When La4TeSe3At4 (Cm) is calculated with DFT (LDA), the formation energy is -1.69 eV/atom.

When La2Pd4AgZn3 (P-4m2) is calculated with DFT-r2SCAN, the electrons per atom (filled shells, La 5d) is 2.2, the band centre from the Fermi level (filled shells, La 5d) is -2.51 eV, the electrons per atom (filled shells, La 4f) is 0.2, the band centre from the Fermi level (filled shells, La 4f) is -2.06 eV, the electrons per atom (filled shells, Pd 4d) is 9.4 and the band centre from the Fermi level (filled shells, Pd 4d) is -3.12 eV.

When the (001) surface of Sr2B2O5 (P21/c) (ending in O over O and B, from the bulk band edges) is calculated with DFT-HSE06, the surface electron affinity is 0.68 eV.

When CaRhIr2B2 (Cmmm) is calculated with DFT-r2SCAN, the electrons per atom (filled shells, Rh 4d) is 8.3, the band centre from the Fermi level (filled shells, Rh 4d) is -3.26 eV, the electrons per atom (filled shells, Ir 5d) is 8.0, the band centre from the Fermi level (filled shells, Ir 5d) is -3.63 eV, the electrons per atom (filled shells, B 2p) is 2.6 and the band centre from the Fermi level (filled shells, B 2p) is -4.94 eV.

We ran optB88-vdW on MgLaAgPb2 (I-4m2) and found that its density of states within about 0.2 eV of the Fermi level is 0.596 states/eV per atom.

When C8H6N2S6 (P21/c) (at 0.5 GPa) is calculated with rVV10, the lowest optical phonon at the zone centre (negative if imaginary) is 27.84 cm⁻¹.

We ran DFT-HSE06 on KNaY2Cl8 (P2/m) and found that its calculated band gap is 5.57 eV.

When CsRbGeTe2Se (C2/m) is calculated with r2SCAN+rVV10, the band centre from the valence band top (filled shells, Se 4p) is -2.34 eV.

When LaAg2Sn2 (P4/nmm) is calculated with DFT-r2SCAN, the unscreened plasma energy of free electrons is 3.97 eV, the least unscreened plasma energy over polarisations is 3.08 eV, the lowest plasmon is 12.08 eV, the plasmonic quality −ε1/ε2 at 633 nm is 0.04, the sunlight absorbed by an opaque piece is 42 % and the daylight through a 10 nm film is 25 %.

We ran DFT-r2SCAN on the (100) surface of Rb2MgAlGe2 (Pmma) (remark: on (100), O next to Mg and Rb, H to Ge and Rb) and found that its energy of H2O's fragments side by side in r2SCAN is -1.61 eV.

We ran r2SCAN+SOC on Cs2GeBr5F (I4mm) and found that its valence spin splitting is 0.00 meV, its conduction spin splitting is 0.00 meV and its conduction spin splitting coefficient α is 0.09 eV Å.

When the (11-20) surface of Nb4V2Mo3 (P-3m1) (9.0 Å film) is calculated with DFT-r2SCAN, the mean distance to the nearest neighbour is 2.639 Å, the distance between the film's outermost nuclei is 6.753 Å and the shortest distance between two atoms is 2.563 Å.